DFT results

We ran r²SCAN+rVV10 on an Al(100)/Hf<sub>2</sub>Si(001) junction and found that its work of separation W<sub>sep</sub> is 3.72 J m-2, its shortest interfacial contact distance is 2.87 Å and its contact potential difference Φ(film) − Φ(substrate) is 0.184 eV.
When a ZrSi<sub>2</sub>(010)/YGe<sub>3</sub>(021) junction is calculated with r²SCAN+rVV10, the work of separation W<sub>sep</sub> is 2.59 J m-2, the shortest interfacial contact distance is 2.48 Å and the contact potential difference Φ(film) − Φ(substrate) is -1.06 eV.
We ran r²SCAN+rVV10 on R-3 ZnSnF6(01-12) on Pca21 ZrO2(210) and found that its work of separation W<sub>sep</sub> is 1.04 J m-2, its shortest interfacial contact distance is 1.95 Å and its interface dipole is 1.72 eV.
When a Ta(110)/Cu<sub>3</sub>VSe<sub>4</sub>(110) junction is calculated with r²SCAN+rVV10 (remark: this method failed a lab check: work of separation), the work of separation W<sub>sep</sub> is 2.66 J m-2.
When a K(110)/AuZn(110) junction is calculated with r²SCAN+rVV10, the work of separation W<sub>sep</sub> is 1.04 J m-2, the shortest interfacial contact distance is 3.03 Å and the contact potential difference Φ(film) − Φ(substrate) is -2.62 eV.
We ran r²SCAN+rVV10 on a MnAl(001)/InGaAs<sub>2</sub>(112) [zincblende (110)] junction (remark: this method failed a lab check: work of separation) and found that its work of separation W<sub>sep</sub> is 1.99 J m-2.
We ran r²SCAN+rVV10 on a Ta(110)/rhombohedral InSe(0001) junction, lattice match 2 (remark: this method failed a lab check: work of separation) and found that its work of separation W<sub>sep</sub> is 2.07 J m-2.
When a Co<sub>3</sub>O<sub>4</sub>(110)/tetragonal BaTiO<sub>3</sub>(110) junction, lattice match 2 is calculated with r²SCAN+rVV10, the work of separation W<sub>sep</sub> is 2.63 J m-2, the shortest interfacial contact distance is 1.90 Å and the interface dipole is 0.689 eV.